r²SCAN+rVV10 predicts that a film of cubic ZrO2(111) (distorted by relaxation) on tetragonal Mo2N(001) (remark: an idealized interface; this method failed its lab check) has an inverse interface capacitance with frozen ions of -1.2 m²/F and an added equivalent oxide thickness with frozen ions of -0.4 Å.

r²SCAN+rVV10 predicts that I-42m Zr3GeO8(001) on Im-3m Mo(100) (remark: an idealized interface; this method failed its lab check) has an inverse interface capacitance with frozen ions of -1.7 m²/F and an added equivalent oxide thickness with frozen ions of -0.6 Å.

r²SCAN+rVV10 predicts that a film of orthorhombic LaLuO3(111) on fcc Cu(110) (remark: an idealized interface; this method failed its lab check) has an inverse interface capacitance with frozen ions of 0.8 m²/F and an added equivalent oxide thickness with frozen ions of 0.3 Å.

r²SCAN+rVV10 gives Cmc21 Si2N2O(100) on P4/mmm TiAl(101) (remark: an idealized interface; this method failed its lab check) an inverse interface capacitance with frozen ions of -3.2 m²/F and an added equivalent oxide thickness with frozen ions of -1.1 Å.